Calculated properties

DFT-r2SCAN run on monoclinic intermetallic Zr2IrCu (P21/m), 193Ir Mössbauer spectrum finished: isomer shift at Ir nuclei with respect to a metallic Ir absorber = 2.41 mm/s
DFT-HSE06 run on rhombohedral UHSeI (R3m) finished: calculated bandgap energy = 2.09 eV
r²SCAN + SOC run on monoclinic CoP2 (cobalt phosphide) (P21/c), electron transport (remark: The undoped crystal's own electrons and holes change the coefficient by 10 μV/K or more up to 10¹⁹ per cm³ at 600 K and up to 10²⁰ at 900 K, and the second set's often at heavier doping and lower temperature too. Those values, of which some even have their sign reversed, hang on the gap, and on giving electrons and holes the same relaxation time. r2SCAN usually makes a gap too narrow. HSE06 gives these bands a gap of 0.77 eV) finished: thermopower at room temperature for a doping level of 1e+18 cm⁻³ = -721 μV K⁻¹, thermopower at room temperature for a doping level of 1e+19 cm⁻³ = -523 μV K⁻¹, thermopower at room temperature for a doping level of 1e+20 cm⁻³ = -325 μV K⁻¹, thermopower at room temperature for a doping level of 1e+21 cm⁻³ = -134 μV K⁻¹
PET-MAD-S 1.6 (machine-learned potential) run on rhombohedral GaIn4NSb4 (R3m) finished: minimum optical phonon frequency ω_min at the Γ point (imaginary modes negative) = 14.92 cm⁻¹
r²SCAN+rVV10 run on monoclinic La6Si2BiTe3 (C2/m) finished: plasma frequency = 2.52 eV, Fermi velocity vF (rms) = 5.81 ×10⁵ m/s, ρλ = 46.6 ×10⁻¹⁶ Ω m², minimum plasma frequency = 2.18 eV, max. plasma freq. = 2.80 eV, ρλ product along the best axis = 39.1 ×10⁻¹⁶ Ω m²
DFT-r2SCAN run on tetragonal CuHg2AlS4 (copper mercury aluminum sulfide) (I-4), temp. 300 K finished: lattice thermal conductivity (κl) along [100] = 0.97 W/m-K, b-axis lattice thermal conductivity = 0.97 W/m-K, κL along c = 0.86 W/m-K
DFT-HSE06 run on orthorhombic Rb2Pd3S4 (rubidium palladium sulfide) (Fddd) finished: calculated min. direct gap = 2.42 eV, calculated energy gap including spin-orbit interaction = 2.30 eV
r²SCAN with HSE06 band edges run on RbNa2BO3 (Pmmn), F on O's site, site 2b at 0.25 0.75 0.96, in the growth that favours it most finished: formation energy in the +1 charge state with the Fermi level at the valence band maximum = -1.59 eV, formation energy in the 0 charge state with the Fermi level at the valence band maximum = 2.40 eV, formation energy in the -1 charge state with the Fermi level at the valence band maximum = 6.96 eV